First-principles data

r2SCAN+rVV10 gives a film of bcc W(100) on tetragonal HfO2(001) (remark: this method failed a lab check: work of separation) a work of separation of 2.80 J/m2. r2SCAN+U+rVV10 gives the MnH4P2O8 (101) surface (space group #15) a surface energy per unit area of 0.25 J/m2. r2SCAN predicts that Zn9Ag2Ba3 (space group #71) has an average Bader charge of Ba of 1.19 e, an average Bader charge of Ag of -0.60 e and an average Bader charge of Zn of -0.26 e. r2SCAN predicts that CuPd2W (space group #160) has an ε2^inter(3 eV) of 16 and an ε2^inter(5 eV) of 9.6.